[DFT (LDA)] TiPdNiGa in F-43m: near-Fermi-level density of states (DOS, window half-width ≈ 0.2 eV) = 0.820 states/eV per atom, average Fermi velocity = 2.912 10⁵ m/s
[hybrid DFT (HSE06)] a-Al2HfO5, La incorporated on the Hf site, averaged over sites (remark: this method missed its lab check; a learned potential made the glass; only 1 of 6 sites gave a value): -1 → 0 charge transition level above the valence band top, atoms fixed in the relaxed structure of charge state -1 = 0.05 eV, vertical charge transition level below the CBM, charge -1 to 0 = 5.46 eV
[DFT-PBEsol] Ca2Pt4ZnSn3 in P-4m2, neutral Zn interstitial, 30-atom cell, from the pure elements: defect formation enthalpy ΔH_f = 1.0 eV
[r²SCAN+rVV10] SexFe1−xO2 (x = 0.75) in P42/mbc, randomly substituted solid solution (remark: The cell didn't keep the structure that is given, since its atoms moved up to 1.6 Å from their sites, the atoms of one kind of site moved 0.96 Å together and it was strained by 8%, so its values are those of a distorted form): formation energy = -0.8 eV atom⁻¹
[hybrid DFT (HSE06)] Ni2CrO5 in I41/amd: maximum on-site magnetic moment = 1.66 μ_B, μ_0M_s = 0.00 T, energy by which FM order is favored over the best competing order = -20 meV per magnetic atom
[r²SCAN+rVV10] Tl4Tb3TmS8 in R-3m: electron mass m* in the basal (ab) plane = 1.2 m₀, electron effective mass along the c axis = 0.70 m₀
[hybrid DFT (HSE06)] SiO2 in I-42d, Pb substituting for Si, 1 in 16: calculated widest band gap in the vicinity of the Fermi level = 4.678 eV, calculated ε(lowest unoccupied) − ε(highest occupied) = 4.678 eV; vs observed: undoped SiO2 (quartz, P3121): band gap = 9.0 eV (approximate)
[DFT (r2SCAN)] YScIn2O6 in R3: shear elastic modulus = 66.9 GPa, Young modulus = 177 GPa, Poisson's ratio = 0.33, volumetric mass density = 5.89 g/cc, bulk modulus (K) = 166 GPa, A^U = 0.15